crystal & symmetry & case & functional & remark & result \\
\hline
orthorhombic B3N2As & C222, #21 & - & DFT (r2SCAN) & - & electron band mass 0.33 m₀ \\
BaAl4Se7 & Pc & - & r2SCAN+rVV10 and r2SCAN & signs depend on the cell's orientation & piezoelectric stress coefficient e11 -0.44 C/m²; piezoelectric stress coefficient e12 0.07 C/m²; piezoelectric stress coefficient e13 0.17 C/m²; piezoelectric stress coefficient e15 0.00 C/m²; piezoelectric stress coefficient e24 -0.07 C/m²; piezoelectric stress coefficient e26 -0.05 C/m² \\
monoclinic C7H7NO6Zn & C2/c, #15 & - & hybrid DFT (HSE06) & - & calculated bandgap 4.79 eV \\
orthorhombic IrInSn2 & Cmcm, #63 & - & DFT (r2SCAN) & - & lightness (L*) 80; a* (CIELAB colour) 1; b* (CIELAB color) 2; chroma C* 2 \\
monoclinic divanadium pentoxide & Cc, #9 & - & DFT (r2SCAN) & - & C44 12.6 GPa; C55 39.1 GPa; C66 44.6 GPa; C15 -41.3 GPa; C25 -0.7 GPa; C35 -28.5 GPa \\
tetragonal BiAuOTe & P4/nmm, #129 & - & r2SCAN shifted to the HSE06 gap with spin–orbit coupling & - & calculated offset of the absorption onset above the band gap 0.20 eV; direct absorption onset at α = 10 μm⁻¹ 0.93 eV; direct absorption coefficient at 589 nm 39 per μm; ideal solar cell efficiency η (thickness L = 0.5 μm, direct absorption) 8.6 % \\
monoclinic NdCuS2 & P2_1/c, #14 & Mn_Cu, optimal growth conditions for forming the defect & r2SCAN with HSE06 band edges & - & formation energy at the VBM for charge state -1 3.69 eV; formation energy at the VBM for charge state -2 6.08 eV \\
YMgSi2 & Pnma & - & DFT (r2SCAN) & - & unscreened plasma energy of the conduction electrons 3.03 eV; lowest principal unscreened plasma frequency 1.94 eV; first (lowest) plasmon energy 15.15 eV; fraction of incident sunlight absorbed by an opaque specimen 46 %; VLT (10 nm film) 24 %; hyperbolic window width 0.00 eV \\
orthorhombic ordered GaAs0.25Sb0.75 & Pmm2, #25 & - & DFT (r2SCAN) & - & mean atomic volume 27.2 Å³ per atom \\
tetragonal ScTa2Ga4 & I4/mmm, #139 & - & MACE-MPA-0 (machine-learned potential) & - & VRH shear modulus G 60.12 GPa; isotropic Young's modulus in the Voigt–Reuss–Hill (VRH) scheme 155.1 GPa; C11 186.0 GPa; C12 106.1 GPa; C13 76.41 GPa; C33 219.6 GPa \\
Co2O(PO4) & P4122 & - & DFT (r2SCAN) & - & calculated density 4.42 g cm⁻³; energy above the convex hull of competing phases 16 meV per atom; cohesive energy of the solid 5.15 eV atom⁻¹ \\
SrYAgSTe2 & Cmcm & - & DFT (r2SCAN) & - & lattice constant a 4.361 Å; lattice constant b 14.53 Å; c 10.63 Å \\
trigonal Sr3Fe2SnO9 & P-3m1, #164 & - & DFT (PBEsol) & - & formation enthalpy -2.11 eV atom⁻¹ \\
orthorhombic Y2NiRh & Amm2, #38 & - & DFT (r2SCAN) & - & Ni–Rh nearest-neighbor distance 2.58 Å; Y–Ni nearest-neighbor distance 2.88 Å; Y–Rh nearest-neighbor distance 2.88 Å \\
(110)-oriented orthorhombic HgCd2SeS2 surface & Cmc2_1, #36 & - & r2SCAN+rVV10 & - & surface ionization potential (IP) 6.08 eV \\
tetragonal ordered Rb0.5K0.5CaSb & P4mm, #99 & - & r2SCAN+rVV10 shifted to the HSE06 gap & - & calculated offset of the absorption onset above the band gap 0.27 eV; direct absorption onset at α = 10 μm⁻¹ 2.73 eV; direct absorption coefficient at 589 nm 0.00 per μm; ideal solar cell efficiency η (thickness L = 0.5 μm, direct absorption) 12.1 % \\